Simulation summary

Calculations on CsCl-type CsI with GGA-PBE yield a shear modulus (VRH average) of 7.99 GPa, a Young's modulus (Voigt–Reuss–Hill average) of 20.27 GPa, an elastic stiffness constant C11 of 27.67 GPa, an elastic stiffness constant C12 of 8.02 GPa, an elastic stiffness constant C44 of 6.96 GPa and a polycrystalline Poisson's ratio ν (Hill average) of 0.268. In the lab, it shows a shear modulus of 7.37 GPa (CsCl type, 286 K, Hill average from single-crystal constants, ultrasonic pulse), a Young's modulus of 18 GPa (cubic, polycrystal, 293 K), a C11 of 24.46 GPa (CsCl type, single crystal, 298 K), a C12 of 6.664 GPa (300 K), a C44 of 6.29 GPa (CsCl type, single crystal, 298 K, adiabatic) and a Poisson's ratio of 0.255 (298 K, adiabatic, Hill average of single-crystal elastic constants, ultrasonic).
With GLLB-SC, we obtain for GeSi3O8 in P-4 (+3% uniaxial strain along [100]) a conduction-band effective mass of 0.69 m0.